{"compound": "V₈Ag", "space_group": "No. 139", "method": "PET-MAD-S 1.6 (machine-learned potential)", "unit cell volume (Z = 2) [Å³]": 248.8}